Simulation summary

DFT (r2SCAN) run on CaY2Zn (space group P4mm, No. 99) finished: largest local spin moment inside an integration sphere = 0.49 μ_B
r²SCAN+rVV10 run on CoIn2Se4 (space group I-42m, No. 121) finished: largest local spin moment inside an integration sphere = 2.36 μ_B
r²SCAN+rVV10 run on Rb3LiPa2Te6 (space group C2/m, No. 12) finished: largest local spin moment inside an integration sphere = 1.07 μ_B
r²SCAN+rVV10 run on K5US5 (space group C2/m, No. 12) finished: largest local spin moment inside an integration sphere = 1.22 μ_B